Computed values

r2SCAN+D3(BJ) run on trigonal Hf4SnS7Se3 (No. 156) finished: unit cell volume (Z = 1) = 348.8 Å³, volume per atom = 23.25 Å³
PET-OMAD-S (machine-learned potential) run on NiPd2Sn (P4/mmm) finished: unit cell volume (Z = 1) = 58.64 Å³
vdW-DF run on tetragonal Pd3Hg (No. 139) finished: unit cell volume (Z = 2) = 141.6 Å³
revPBE run on β-HgS (F-43m) finished: unit cell volume = 222.2 Å³, number of formula units Z = 4
DFT-r2SCAN run on AsPO5 (P41212) finished: unit cell volume (28 atoms) = 305.8 Å³
DFT-r2SCAN run on hexagonal HgScHf2N2 (No. 194) finished: unit cell volume (Z = 2) = 178.1 Å³
DFT-r2SCAN run on hexagonal Sc2As (No. 189) finished: unit cell volume = 179.2 Å³, number of atoms in the cell = 9
SevenNet-0+D3(BJ) (machine-learned potential) run on trigonal HfAs2O6F2 (No. 164) finished: unit cell volume (Z = 1) = 169.9 Å³